First-principles data

Q: What does rSCAN give for rhombohedral Bi?
A: The cell volume (hexagonal axes, 6 atoms) is 221.3 Å³.

Task: estimate the PET-OMAD-S (machine-learned potential) result for CsKScBiSe4 [P2/m].
Answer: unit cell volume (8 atoms) 232.8 Å³ and volume per atom 29.10 Å³

Q: What does SevenNet-0 (machine-learned potential) give for RbCuInF6 [P-31c]?
A: The unit cell volume (Z = 2) is 326.9 Å³.

Q: What does DFT-PBEsol give for stishovite (SiO2) [P42/mnm]?
A: The volume of the unit cell (Z = 2) is 47.13 Å³.

Q: What does r2SCAN+rVV10 give for half-Heusler LuPdBi?
A: The unit cell volume is 284.0 Å³ and the number of atoms in the cell is 12.

Q: What does DFT-r2SCAN give for TiNbCo4Al2 [Pmm2]?
A: The conventional cell volume is 101.5 Å³ and the number of atoms in the cell is 8.

Task: estimate the DFT-r2SCAN result for C14 YOs2 [P6_3/mmc].
Answer: unit cell volume (12 atoms) 214.4 Å³ and volume per atom 17.87 Å³

Task: estimate the r2SCAN+rVV10 result for Rb3PaSe4 [Cmmm].
Answer: unit cell volume (16 atoms) 555.4 Å³ and volume per atom 34.71 Å³